Calculated properties

crystal, space group, method, result
orthorhombic NH4NiPO4·6H2O, "Pmn2_1, orthorhombic", r2SCAN+U+rVV10, unit cell volume 460.5 Å³; number of atoms in the cell 58
Li2MgIn, Fm-3m, r2SCAN, conventional cell volume (16 atoms) 297.9 Å³; volume per atom 18.62 Å³